We ran PET-MAD-S 1.6 (machine-learned potential) on the scandium tin fluoride ScSnF₅ (Immm) and found that its conventional cell volume (14 atoms) is 243.0 Å³ and its volume per atom is 17.36 Å³. When CdSn2ZnO4 (Imm2) is calculated with GGA-PBE, the conventional cell volume (16 atoms) is 298.2 Å³. When the Cr-Pd-Au compound CrPd₂Au (P4/mmm) is calculated with r²SCAN, the conventional cell volume is 61.96 Å³, the number of atoms in the cell is 4 and the volume per atom is 15.49 Å³. When the beryllium zinc telluride BeZnTe₂ (P4̄m2) is calculated with WC, the conventional cell volume is 99.37 Å³ and the number of atoms in the cell is 4. We ran rev-vdW-DF2 on the molybdenum arsenide MoAs₂ (I4/mmm) and found that its conventional cell volume is 99.59 Å³ and its number of atoms in the cell is 6. When the silver gold telluride AgAuTe₂ (P3m1) is calculated with GGA-PBEsol, the conventional cell volume is 117.2 Å³, the number of atoms in the cell is 4 and the volume per atom is 29.30 Å³. We ran r²SCAN on Zr2Hf4SeS (Amm2) and found that its conventional cell volume is 314.0 Å³, its number of atoms in the cell is 16 and its volume per atom is 19.63 Å³. We ran r²SCAN+U+rVV10 on AgCrF7 (P21/c) and found that its conventional cell volume is 483.5 Å³, its number of atoms in the cell is 36 and its volume per atom is 13.43 Å³. We ran revPBE+D3 on the Gd-Pd compound GdPd₃ (Pm3̄m) and found that its conventional cell volume (Z = 1) is 66.88 Å³. When the cadmium tantalum nitride Cd₂TaN₃ (C2/m) is calculated with GGA-PBEsol, the conventional cell volume (Z = 4) is 297.5 Å³ and the volume per atom is 12.39 Å³. We ran PET-OMat-S (machine-learned potential) on the Mn-Ru compound MnRu₃ (Pmmn) and found that its conventional cell volume is 105.0 Å³ and its number of atoms in the cell is 8. When the tantalum niobium molybdenum phosphide Ta₂NbMoP₄ (Pmm2) is calculated with MACE-MPA-0 (machine-learned potential), the conventional cell volume is 120.2 Å³ and the number of formula units Z is 1. We ran TM on RhCo2Pt2Al5 (P4/mmm) and found that its conventional cell volume (Z = 1) is 128.5 Å³. We ran GGA-PBEsol on the tantalum selenide Ta₃Se (Pm3̄n) and found that its conventional cell volume (8 atoms) is 134.7 Å³ and its volume per atom is 16.83 Å³. We ran r²SCAN+rVV10 on the hafnium niobium oxide HfNb₂O₇ (P2₁/c) and found that its conventional cell volume is 469.2 Å³, its number of atoms in the cell is 40 and its volume per atom is 11.73 Å³. We ran SOGGA on the barium strontium copper oxide BaSrCu₃O₅ (Amm2) and found that its conventional cell volume (Z = 2) is 274.9 Å³ and its volume per atom is 13.74 Å³. We ran r²SCAN on the manganese aluminum silicide Mn₆AlSi (P4/mmm) and found that its conventional cell volume is 101.4 Å³, its number of atoms in the cell is 8 and its volume per atom is 12.67 Å³. When C₄H₁₀CaN₈O₆ (P1̄) is calculated with r²SCAN+rVV10, the conventional cell volume (Z = 2) is 520.8 Å³. We ran MACE-MPA-0 (machine-learned potential) on B2 CoAl (Pm-3m) and found that its conventional cell volume is 23.16 Å³ and its number of atoms in the cell is 2. We ran r²SCAN on the zirconium vanadium hydride ZrV₂H₃ (C2) and found that its conventional cell volume (24 atoms) is 225.1 Å³. We ran r²SCAN on the lithium niobium nitride LiNbN₂ (I4̄2d) and found that its conventional cell volume is 209.6 Å³ and its number of formula units Z is 4. When the strontium magnesium oxide SrMgO₂ (Pnma) is calculated with GGA-PBE, the conventional cell volume is 226.8 Å³ and the number of formula units Z is 4. When In₄PAs₃ (Pm) is calculated with GGA-PBEsol, the conventional cell volume (8 atoms) is 219.9 Å³ and the volume per atom is 27.48 Å³. We ran r²SCAN on chalcopyrite AgAlSe₂ and found that its conventional cell volume (Z = 4) is 393.8 Å³ and its volume per atom is 24.61 Å³. We ran r²SCAN on the potassium gallium tin selenide KGaSnSe₄ (I222) and found that its conventional cell volume is 446.2 Å³ and its number of atoms in the cell is 14. We ran GGA-PBEsol on Fe₅Co₂MnPtNi (Pm) and found that its conventional cell volume is 114.7 Å³, its number of formula units Z is 1 and its volume per atom is 11.47 Å³. When HgTl (Pm-3m) is calculated with r²SCAN+SOC, the conventional cell volume is 54.93 Å³ and the number of formula units Z is 1. We ran HSE on Ag₃PS₄ (P4̄3m) and found that its conventional cell volume is 177.5 Å³, its number of formula units Z is 1 and its volume per atom is 22.19 Å³. When Cu2Fe2PAs (P4mm) is calculated with PET-OMat-S (machine-learned potential), the conventional cell volume (6 atoms) is 74.93 Å³. When C₁₈H₁₀FeN₆Ni (Pnnm) is calculated with r²SCAN+rVV10, the conventional cell volume is 797.8 Å³, the number of atoms in the cell is 72 and the volume per atom is 11.08 Å³. When the silver indium antimonide Ag₄In₇Sb (R3m) is calculated with SevenNet-0 (machine-learned potential), the conventional cell volume (hexagonal axes) is 926.2 Å³ and the number of formula units Z is 3. When the Hf-Ta-Zr compound HfTaZr (Imma) is calculated with r²SCAN, the conventional cell volume (Z = 4) is 257.7 Å³.